DFT-PBEsol run on MgZrPbO5 (space group P-1) finished: lowest optical-branch frequency at the BZ center (negative for an imaginary mode) = 81.75 cm⁻¹, relative permittivity εr (electronic contribution, averaged over directions) = 5.389, polarization-averaged long-wavelength refractive index = 2.321
DFT-PBEsol run on Ba2InPO6 (space group Fm-3m), under biaxial strain of +0.75% in the (001) plane finished: lowest optical-branch frequency at the BZ center (negative for an imaginary mode) = 134.5 cm⁻¹